Calculations on nickel monoboride [Cmcm, #63] with TM yield a unit cell volume (Z = 4) of 62.72 Å³. Calculations on kagome iron monostannide with r2SCAN yield a unit cell volume of 110.2 Å³ and a number of atoms in the cell of 6. With PET-OMAD-S (machine-learned potential), we obtain for Sc3BSn [Pm-3m, #221] a unit cell volume (5 atoms) of 97.43 Å³. Calculations on KCuH3 [I4/mmm, #139] with r2SCAN yield a unit cell volume (20 atoms) of 237.5 Å³. With r2SCAN, we obtain for MgPt6Ga [P4/mmm, #123] a unit cell volume of 120.3 Å³ and a number of formula units Z of 1. With PBEsol, we obtain for Ti [Fm-3m] a unit cell volume (4 atoms) of 66.51 Å³. Calculations on BaCuO6I [P-31m, #162] with SevenNet-l3i5 (machine-learned potential) yield a unit cell volume (Z = 2) of 287.3 Å³. Calculations on BaPuO4 [Pbcm, #57] with r2SCAN+U yield a unit cell volume (Z = 4) of 380.9 Å³ and a volume per atom of 15.87 Å³. With SevenNet-l3i5 (machine-learned potential), we obtain for Zn3Cd5S8 [Pm] a unit cell volume of 380.9 Å³ and a number of atoms in the cell of 16. Calculations on Sn4Pb9Si3 [P3m1, #156] with PBEsol yield a unit cell volume of 559.4 Å³ and a number of atoms in the cell of 16. Calculations on Al4ZrTiO10 [Amm2, #38] with BEEF-vdW yield a unit cell volume of 352.6 Å³ and a number of atoms in the cell of 32. Calculations on PuRu2Si2 [Fmmm] with PBEsol (remark: not the ground state) yield a unit cell volume (20 atoms) of 324.0 Å³ and a volume per atom of 16.20 Å³. With r2SCAN, we obtain for InBP2 [P3m1, #156] a unit cell volume (8 atoms) of 145.5 Å³ and a volume per atom of 18.18 Å³. Calculations on calcium zirconium hexafluoride [Cmme, #67] with r2SCAN yield a unit cell volume of 409.4 Å³ and a number of formula units Z of 4. With r2SCAN+rVV10, we obtain for Cs2Li2ZrTe4 [C222, #21] a unit cell volume of 671.0 Å³ and a number of formula units Z of 2. With PBE, we obtain for YRu2P2 [I4/mmm, #139] a unit cell volume of 157.3 Å³ and a number of atoms in the cell of 10. Calculations on Ti15Mo [P-6m2] with r2SCAN yield a unit cell volume of 274.4 Å³ and a number of formula units Z of 1. Calculations on 4H-zinc monosulfide [P63mc, #186] with PBE yield a unit cell volume of 161.3 Å³ and a number of atoms in the cell of 8. Calculations on Fe2CoNi8 [C2/m, #12] with r2SCAN yield a unit cell volume of 236.3 Å³ and a number of formula units Z of 2. With PET-OMat-S (machine-learned potential), we obtain for CdHgGe2P3As [P1] a unit cell volume of 191.6 Å³, a number of formula units Z of 1 and a volume per atom of 23.95 Å³. Calculations on TiIrRhAl [I-4m2, #119] with vdW-DF3-opt2 yield a unit cell volume (8 atoms) of 113.6 Å³. Calculations on Ir2HfSi [Cmcm, #63] with r2SCAN yield a unit cell volume (Z = 4) of 244.5 Å³. With PW91, we obtain for molybdenum diboride [P63/mmc, #194] a unit cell volume (12 atoms) of 110.6 Å³. Calculations on EuMg5 [P6/mmm, #191] with HSE12s yield a unit cell volume of 167.3 Å³ and a number of atoms in the cell of 6. With PBE, we obtain for Cs2Ca2Br5Cl [I4/mmm] a unit cell volume of 748.9 Å³ and a number of formula units Z of 2. Calculations on copper sesquioxide [R-3c, #167] with r2SCAN yield a unit cell volume (hexagonal axes, Z = 6) of 281.1 Å³ and a volume per atom of 9.370 Å³. With MACE-MPA-0+D3(BJ) (machine-learned potential), we obtain for Ga2AlSb3 [P3m1, #156] a unit cell volume of 345.3 Å³, a number of formula units Z of 2 and a volume per atom of 28.77 Å³. Calculations on Be2PI [P3m1] with PET-OMat-S+D3(BJ) (machine-learned potential) yield a unit cell volume of 78.34 Å³, a number of atoms in the cell of 4 and a volume per atom of 19.59 Å³. Calculations on CaCu2Al [P63/mmc] with r2SCAN yield a unit cell volume (Z = 2) of 154.2 Å³ and a volume per atom of 19.28 Å³. Calculations on AuCoO2 [P63/mmc, #194] with HSE06 yield a unit cell volume of 87.30 Å³ and a number of formula units Z of 2. Calculations on Sn3Pb3Si2 [P3m1, #156] with PET-MAD-S 1.6 (machine-learned potential) yield a unit cell volume (8 atoms) of 267.6 Å³ and a volume per atom of 33.45 Å³. Calculations on Ti2HfCN2 [Imm2, #44] with PBEsol yield a unit cell volume (Z = 2) of 123.6 Å³.